DFT results

compound & symmetry & system & theory & remark & result & measured \\
\hline
HgPdP2O7 & C2/c & - & r²SCAN + SOC & The undoped crystal's own electrons and holes change the coefficient by 10 μV/K or more up to 10¹⁸ per cm³ at 900 K, and the second set's often at heavier doping and lower temperature too. Those values hang on the gap, and on giving electrons and holes the same relaxation time. r2SCAN usually makes a gap too narrow. HSE06 gives these bands a gap of 3.38 eV; The holes are so heavy that they may hop rather than move in bands, which the calculation assumes & equilibrium electron-hole pair density of the undoped crystal at 900 K 3.7e+16 cm^-3 & - \\
Zr$_3$In/Cd$_2$SeTe (001) & - & - & DFT-r2SCAN & - & interface energy E$_{int}$ -0.54 J/m^2 & - \\
BST 50/50 & P4/mmm & - & DFT-r2SCAN & - & E above hull 5 meV atom⁻¹; energy of cohesion 6.45 eV per atom; theoretical density 5.61 g cm⁻³ & - \\
Sn$_3$CuAgPd$_7$ & Imm2 & - & DFT-PBEsol & - & electronic DOS in a window of about ±0.4 eV centered on the Fermi energy 0.395 states/eV per atom & - \\
CuIr$_6$Rh$_5$ & Immm & - & DFT-r2SCAN & - & mean Bader effective charge Q$_B$ of Rh 0.11 e; mean Bader effective charge Q$_B$ of Ir -0.15 e; mean Bader effective charge Q$_B$ of Cu 0.36 e & - \\
Al$_3$PdCa$_3$Si$_2$ & P$\bar{6}$2m & - & DFT-r2SCAN & - & unscreened Drude ħω_p 3.36 eV; minimum Drude plasma frequency over polarization directions 2.83 eV; energy of the lowest plasmon mode 13.85 eV; opaque-surface solar absorptance α$_{sol}$ 48 %; daylight transmission at 10 nm thickness 21 %; width of the hyperbolic region 0.00 eV & - \\
Ag$_3$Pd$_2$Ca & P6/mmm & - & DFT-r2SCAN & - & ρλ figure of merit along the worst transport axis 15.9 ×10⁻¹⁶ Ω m² & - \\
Li12PuN6 & R-3 & - & DFT-r2SCAN & - & electron mass m* in the basal (ab) plane 11 m₀; c-axis electron effective mass 31 m₀ & - \\
LiScNiSi & F-43m & +2.4% biaxial strain in the (001) plane & Hartree-Fock & - & total energy per atom referenced to zero strain 7.321 meV atom⁻¹; mean biaxial stress (tension positive) 3.304 GPa & - \\
amorphous HfO2 & - & Te on Hf's site, mean over sites, Fermi level at the valence band's top, against trigonal Te and hcp Hf & DFT-r2SCAN & the same calculation in HSE06 failed its lab check; a learned potential made the glass & formation energy in charge state +2 6.08 eV; formation energy in charge state +1 7.81 eV; formation energy in charge state 0 8.93 eV; formation energy in charge state -1 12.14 eV & - \\
GaCuNiCa & R3m & - & DFT-r2SCAN & metallic, and in good metals electrons carry most of the heat & B/G 2.13; longitudinal acoustic velocity 4.66 km/s; shear wave velocity 2.50 km/s; average sound speed v$_{avg}$ 2.79 km/s; Θ$_D$ 316 K; minimum lattice thermal conductivity 0.77 W m-1 K-1 & - \\
VGa$_2$KO$_6$ & C2/c & - & DFT-r2SCAN & - & electron effective mass along the b axis 2.5 m₀; electron effective mass along [10$\bar{1}$] 2.6 m₀; electron effective mass m$_e$* at 23° to [101] 3.5 m₀ & - \\
Cd$_2$YLa & Fm$\bar{3}$m & - & DFT-PBEsol & - & lowest Γ-point phonon frequency excluding acoustic modes (imaginary reported as negative) 75.97 cm⁻¹ & - \\
TaVPd4 & Pmmm & - & DFT-r2SCAN & - & T$_{MF}$ 637 K; Weiss constant θ -623 K; magnon band width 199 meV & - \\
Hf3Fe2Zn & P4/mmm & - & DFT-r2SCAN & - & net spin moment 0.00 μB per atom & - \\
PbRbSbCl$_6$ & P312 & - & DFT-r2SCAN & - & heat of formation -1.41 eV per atom & - \\
Ti$_6$Si$_2$B & P$\bar{6}$2m & - & DFT-r2SCAN & - & unscreened plasma frequency 2.99 eV; √⟨v_F²⟩ 3.18 ×10⁵ m/s; resistivity–mean free path product (ρλ) 17.6 ×10⁻¹⁶ Ω m²; lowest plasma frequency ω$_p$ 1.86 eV; largest intraband plasma frequency 4.46 eV; product of bulk resistivity and mean free path (ρ$_{0λ}$) along the optimal axis 7.99 ×10⁻¹⁶ Ω m² & - \\
rhombohedral La2NiMnO6 & R-3 & at 300 K & r²SCAN+U & - & phonon thermal conductivity (κ$_{ph}$) 2.6 W m-1 K-1; κ$_L$ (isotopically pure) 2.6 W m-1 K-1; κ$_{ph}$ with boundary scattering for 100 nm grains 2.3 W m-1 K-1; phonon thermal diffusivity D$_{ph}$ 0.90 mm²/s; isochoric heat capacity per unit volume 2.84 MJ/(m³ K); C$_v$-weighted anharmonic phonon linewidth as % of frequency 3.1 & - \\
Sr$_3$Ba$_3$As$_4$P$_2$ & P$\bar{6}$2m & free holes & HSE06 + SOC & - & S at carrier concentration 1e+18 cm⁻³ and T = 600 K 556 uV/K; S at carrier concentration 1e+19 cm⁻³ and T = 600 K 361 uV/K; S at carrier concentration 1e+20 cm⁻³ and T = 600 K 185 uV/K; S at carrier concentration 1e+21 cm⁻³ and T = 600 K 66 uV/K & - \\
C$_{14}$H$_{16}$O$_3$S & P$\bar{1}$ & - & r²SCAN+rVV10 & - & density of states effective mass for electrons 8.4 m₀; effective density of states at the conduction band edge at room temperature 6.1e+20 cm^-3; E$_{CB2}$ − E$_{CB1}$ 0.00 eV; effective mass (holes) 7.2 m₀; hole density-of-states effective mass 14 m₀; effective density of states in the valence band at room temperature 1.3e+21 cm^-3 & - \\
sodium cuprate(III) & C2/m & free carriers (electrons) & r²SCAN + SOC & The undoped crystal's own electrons and holes change the coefficient by 10 μV/K or more up to 10¹⁸ per cm³ at 600 K and up to 10¹⁹ at 900 K, and the second set's often at heavier doping and lower temperature too. Those values hang on the gap, and on giving electrons and holes the same relaxation time. r2SCAN usually makes a gap too narrow. HSE06 gives these bands a gap of 2.52 eV & S at carrier concentration 1e+18 cm⁻³ and T = 900 K -325 uV/K; S at carrier concentration 1e+19 cm⁻³ and T = 900 K -476 uV/K; S at carrier concentration 1e+20 cm⁻³ and T = 900 K -361 uV/K; S at carrier concentration 1e+21 cm⁻³ and T = 900 K -181 uV/K & - \\
chromium(IV) oxide & Pnma & - & r²SCAN+U & - & theoretical density 4.47 g cm⁻³; energy relative to competing phases 76 meV atom⁻¹; density of states at the Fermi level 0.14 per eV per atom & CrO2 (P42/mnm): density 4.8 g/cm³ (powder) \\
In$_2$Ca$_2$SrN$_4$ & I4$_1$/acd & treated as non-magnetic & DFT-r2SCAN & - & heat of formation -0.63 eV per atom & - \\
In$_4$CdSb$_4$Se & R3m & T/K = 300 & r²SCAN+rVV10 & - & grain-interior phonon thermal conductivity parallel to a at 100 nm grain size 3.3 W m-1 K-1; κ$_L$ ∥ b (within one 100 nm grain) 3.3 W m-1 K-1; c-axis lattice thermal conductivity of a single 100 nm grain 2.2 W m-1 K-1 & - \\